According to r2SCAN meta-GGA, Ca₁₀Sn₆F (#121) has an interband imaginary permittivity ε″ at 3 eV of 10 and an interband imaginary permittivity ε″ at 5 eV of 5.8.
At the r2SCAN meta-GGA level, Sc₅Mg₄Rh (#123) shows an interband imaginary permittivity ε″ at 3 eV of 8.7 and an interband imaginary permittivity ε″ at 5 eV of 7.4.
According to r2SCAN meta-GGA, VRuIr₂ (#123) has an interband imaginary permittivity ε″ at 3 eV of 31 and an interband imaginary permittivity ε″ at 5 eV of 9.1.
At the r2SCAN meta-GGA level, ScZrC (C2/m) shows an interband imaginary permittivity ε″ at 0.5 eV of 21, an interband imaginary permittivity ε″ at 0.75 eV of 19, an interband imaginary permittivity ε″ at 1 eV of 25, an interband imaginary permittivity ε″ at 1.25 eV of 20, an interband imaginary permittivity ε″ at 1.5 eV of 17 and an interband imaginary permittivity ε″ at 2 eV of 9.5.
According to r2SCAN meta-GGA, BaAu₅In (#166) has an interband imaginary permittivity ε″ at 0.5 eV of 79, an interband imaginary permittivity ε″ at 0.75 eV of 77, an interband imaginary permittivity ε″ at 1 eV of 57, an interband imaginary permittivity ε″ at 1.25 eV of 41, an interband imaginary permittivity ε″ at 1.5 eV of 27 and an interband imaginary permittivity ε″ at 2 eV of 15.
According to r2SCAN meta-GGA, Th2OsInPb (P21/m) has an interband imaginary permittivity ε″ at 3 eV of 17 and an interband imaginary permittivity ε″ at 5 eV of 9.8.
At the r2SCAN meta-GGA level, La₃Cu₄P₄ (#71) shows an interband imaginary permittivity ε″ at 3 eV of 12 and an interband imaginary permittivity ε″ at 5 eV of 7.2.
According to r2SCAN meta-GGA, LaMnCo2 (R-3m) has an interband imaginary permittivity ε″ at 0.5 eV of 65, an interband imaginary permittivity ε″ at 0.75 eV of 31, an interband imaginary permittivity ε″ at 1 eV of 28, an interband imaginary permittivity ε″ at 1.25 eV of 26, an interband imaginary permittivity ε″ at 1.5 eV of 28 and an interband imaginary permittivity ε″ at 2 eV of 18.